Simulation summary

formula	symmetry	functional	result
SrCuZnAl	R3m	r²SCAN	E above hull 19 meV per atom; cohesive energy (E_coh) 2.96 eV/atom; DOS(EF) 0.39 per eV per atom; bare Sommerfeld coefficient 3.72 mJ/(mol K²); crystal density 4.58 g/cc
In4CoLa	No. 51	r²SCAN	E above hull 75 meV per atom; cohesive energy (E_coh) 3.37 eV/atom; DOS(EF) 0.29 per eV per atom; bare Sommerfeld coefficient 4.14 mJ/(mol K²); crystal density 7.98 g/cc
La5Ir2Au	I4/mcm	r²SCAN	E above hull 19 meV per atom; cohesive energy (E_coh) 5.39 eV/atom; DOS(EF) 1.13 per eV per atom; bare Sommerfeld coefficient 21.36 mJ/(mol K²); crystal density 9.42 g/cc; formation energy with SOC -0.724 eV/atom
Al3Ga4Ag	No. 12	r²SCAN	E above hull 106 meV per atom; cohesive energy (E_coh) 3.03 eV/atom; DOS(EF) 0.33 per eV per atom; bare Sommerfeld coefficient 6.24 mJ/(mol K²); crystal density 5.65 g/cc
Sn3Ag4MgLa2	No. 115	r²SCAN	E above hull 51 meV per atom; cohesive energy (E_coh) 3.55 eV/atom; DOS(EF) 0.37 per eV per atom; bare Sommerfeld coefficient 8.7 mJ/(mol K²); crystal density 7.47 g/cc; formation energy with SOC -0.468 eV/atom
Sc2Ni6Si	C2/m	r²SCAN	E above hull 37 meV per atom; cohesive energy (E_coh) 5.04 eV/atom; DOS(EF) 0.48 per eV per atom; bare Sommerfeld coefficient 10.26 mJ/(mol K²); crystal density 6.75 g/cc
Zn3Rh2Y	No. 63	r²SCAN	E above hull 45 meV per atom; cohesive energy (E_coh) 3.78 eV/atom; DOS(EF) 0.44 per eV per atom; bare Sommerfeld coefficient 6.18 mJ/(mol K²); crystal density 8.04 g/cc
Au7BaGe2	No. 65	r²SCAN	E above hull 70 meV per atom; cohesive energy (E_coh) 3.61 eV/atom; DOS(EF) 0.27 per eV per atom; bare Sommerfeld coefficient 6.4 mJ/(mol K²); crystal density 11.96 g/cc; formation energy with SOC -0.236 eV/atom